First-principles data

TaTi₂AlB (space group No. 123) / r²SCAN / unit cell volume (5 atoms) 77.92 Å³
Sc4AgNi2Hg (space group R-3m) / PET-OMat-S (machine-learned potential) / unit cell volume (hexagonal axes) 444.2 Å³ / number of formula units Z 3 / volume per atom 18.51 Å³
Pb₅CdSe₃S₃ (space group No. 123) / LDA / unit cell volume 300.2 Å³ / number of atoms in the cell 12 / volume per atom 25.02 Å³
Pb₄MgSe₅ (space group No. 166) / GGA-PBEsol / unit cell volume (hexagonal axes) 804.0 Å³ / number of formula units Z 3
La4Hf3O12 (space group R-3) / GGA-PBEsol / unit cell volume (hexagonal axes) 759.0 Å³ / number of atoms in the cell 57
AlB2-type magnesium diboride (space group No. 191) / LDA / unit cell volume (Z = 1) 27.70 Å³
PdAgAl₂ (space group No. 225) / r²SCAN / unit cell volume 240.2 Å³ / number of atoms in the cell 16
germanium disulphide (space group No. 137) / rVV10 / unit cell volume 135.3 Å³ / number of atoms in the cell 6
Nb₈Ru₃Cu₅ (space group No. 99) / HSE / unit cell volume (Z = 1) 245.3 Å³ / volume per atom 15.33 Å³
indium trifluoride (space group No. 167) / HSE / unit cell volume (hexagonal axes, 24 atoms) 393.8 Å³ / volume per atom 16.41 Å³
Y₂AlSi₃ (space group No. 44) / GGA-PBEsol / unit cell volume (Z = 2) 231.8 Å³ / volume per atom 19.32 Å³
AuAsOSe (space group No. 4) / r²SCAN / unit cell volume 374.9 Å³ / number of formula units Z 4